DFT results

We ran r²SCAN on Y2Pd6Sn (space group P-3m1) and found that its occupation n_5p per Sn atom is 2.7 and its tin 5p band centre (filled states only, Fermi level at zero) is -3.84 eV.
We ran r²SCAN on KNaCdO2 (space group C2/c) and found that its occupation n_3p per K atom is 6.0, its normalized first moment of the occupied K 3p projected density of states about the VBM is -13.16 eV, its occupation n_4d per Cd atom is 10, its normalized first moment of the occupied Cd 4d projected density of states about the VBM is -6.75 eV, its occupation n_2p per O atom is 5.3 and its normalized first moment of the occupied O 2p projected density of states about the VBM is -1.21 eV.
We ran r²SCAN on antifluorite Rh2P and found that its occupation n_4d per Rh atom is 8.2, its rhodium 4d band centre (filled states only, Fermi level at zero) is -3.01 eV, its occupation n_3p per P atom is 3.3 and its phosphorus 3p band centre (filled states only, Fermi level at zero) is -5.80 eV.
We ran r2SCAN+rVV10 on CsRbPdSe2 (space group Imm2) and found that its occupation n_4p per Se atom is 4.9 and its normalized first moment of the occupied Se 4p projected density of states about the VBM is -2.15 eV.
When Ba2Au7Zn12 (space group P-6) is calculated with r²SCAN, the occupation n_5p per Ba atom is 6.0, the barium 5p band centre (filled states only, Fermi level at zero) is -13.62 eV, the occupation n_5d per Au atom is 9.8, the gold 5d band centre (filled states only, Fermi level at zero) is -5.03 eV, the occupation n_3d per Zn atom is 10 and the zinc 3d band centre (filled states only, Fermi level at zero) is -7.60 eV.
We ran r²SCAN on Hf2ZrSb (space group Cmcm) and found that its occupation n_5d per Hf atom is 3.1, its hafnium 5d band centre (filled states only, Fermi level at zero) is -1.73 eV, its occupation n_4d per Zr atom is 3.1, its zirconium 4d band centre (filled states only, Fermi level at zero) is -1.61 eV, its occupation n_5s per Sb atom is 1.4 and its antimony 5s band centre (filled states only, Fermi level at zero) is -10.57 eV.
We ran r2SCAN+rVV10 on Ba2HgThS5 (space group Cmc21) and found that its occupation n_5p per Ba atom is 6.0, its normalized first moment of the occupied Ba 5p projected density of states about the VBM is -12.00 eV, its occupation n_5d per Hg atom is 9.9, its normalized first moment of the occupied Hg 5d projected density of states about the VBM is -6.25 eV, its occupation n_6d per Th atom is 2.3 and its occupation n_5f per Th atom is 0.7.
When US2I2 (space group C2/m) is calculated with r2SCAN+rVV10, the occupation n_6d per U atom is 2.4, the occupation n_5f per U atom is 2.9, the normalized first moment of the occupied U 5f projected density of states about the VBM is -0.52 eV, the occupation n_3p per S atom is 4.1, the normalized first moment of the occupied S 3p projected density of states about the VBM is -3.23 eV and the occupation n_5p per I atom is 5.1.